Simulation summary

With r²SCAN+rVV10, we obtain for WMo₃Se₈ (space group P-6m2) a bulk elastic modulus of 51 GPa.

Calculations on IrCo₂Al₂Ga (space group I4/mmm) with DFT-PBEsol yield a bulk elastic modulus of 211 GPa.

Calculations on CaCrTeO₆ (space group Cc) with r²SCAN+U yield a bulk elastic modulus of 113 GPa.

With DFT-HSE06, we obtain for Zr3Ti5N4 (space group Imm2) a bulk elastic modulus of 207 GPa.

With DFT-r2SCAN, we obtain for Mg₂Pd₂Ga (space group Immm) a bulk elastic modulus of 93 GPa.

Calculations on LiMn₄Ir₂Pt₅ (space group P4/mmm) with DFT-r2SCAN yield a bulk elastic modulus of 189 GPa.

Calculations on W₂VO₆ (space group P4₂/mnm) with DFT-HSE06 yield a bulk elastic modulus of 283 GPa.

With DFT-r2SCAN, we obtain for K2SrCu(NO2)6 (space group Fmmm) a bulk elastic modulus of 35 GPa.

With r²SCAN+rVV10, we obtain for La₅SbTe₄ (space group I4/mmm) a bulk elastic modulus of 60 GPa.

With DFT-r2SCAN, we obtain for Zr₃Ni₃Sb₄ (space group I-43d) a bulk elastic modulus of 128 GPa.

With DFT-r2SCAN, we obtain for AgZnGaSe₃ (space group P1) a bulk elastic modulus of 60 GPa.

With DFT-r2SCAN, we obtain for Mg2AlNbO6 (space group R3) a bulk elastic modulus of 174 GPa.

With DFT-r2SCAN, we obtain for Zn₄Ga₃Al (space group C2/m) a bulk elastic modulus of 68 GPa.

With PET-OMat-S (machine-learned potential), we obtain for Sn₃MgS₄ (space group Pm-3m) a bulk elastic modulus of 60 GPa.

Calculations on Ba₅Ca (space group C2/m) with DFT-r2SCAN yield a bulk elastic modulus of 9 GPa.

With DFT-r2SCAN, we obtain for TaMnPt₆ (space group P4/mmm) a bulk elastic modulus of 249 GPa.

With DFT-r2SCAN, we obtain for Ti₅CO₂N₂ (space group R-3m) a bulk elastic modulus of 252 GPa.

With DFT-r2SCAN, we obtain for Mg3Cr2S6 (space group P-31c) a bulk elastic modulus of 80 GPa.

Calculations on ZnBe₃P₂N₆ (space group P1) with DFT-r2SCAN yield a bulk elastic modulus of 220 GPa.

With DFT-r2SCAN, we obtain for CsTi3O(PO4)(P2O7)2 (space group Cm) a bulk elastic modulus of 96 GPa.

With r²SCAN+rVV10, we obtain for Zn₃MnTe₄ (space group P-43m) a bulk elastic modulus of 49 GPa.

Calculations on Ga2Al4O9 (space group C2/m) with DFT-r2SCAN yield a bulk elastic modulus of 197 GPa.

Calculations on Ti₅ZnAl₄ (space group P4/mmm) with DFT-r2SCAN yield a bulk elastic modulus of 119 GPa.

With DFT-PBEsol, we obtain for MgAuSb (space group F-43m) a bulk elastic modulus of 80 GPa.

With DFT-r2SCAN, we obtain for Nb2AuIn (space group I4/mmm) a bulk elastic modulus of 165 GPa.

Calculations on ilmenite-type ZnTiO3 (space group R-3) with r²SCAN+U+rVV10 yield a bulk elastic modulus of 199 GPa.

Calculations on Li₂MgIn₂VO₆ (space group C2/m) with r²SCAN+U yield a bulk elastic modulus of 130 GPa.

With r²SCAN+rVV10, we obtain for C₈H₈N₂Br₂ (space group C2/m) a bulk elastic modulus of 12 GPa.

Calculations on Au₂AgSi (space group R-3m) with DFT-PBEsol yield a bulk elastic modulus of 129 GPa.

With DFT-HSE06, we obtain for Sc₄AuAg₂Al (space group R-3m) a bulk elastic modulus of 91 GPa.

Calculations on V₂Ni₃Ga (space group Cmmm) with DFT-r2SCAN yield a bulk elastic modulus of 184 GPa.

With DFT-PBEsol, we obtain for HfPt₂Cu (space group P4/mmm) a bulk elastic modulus of 218 GPa.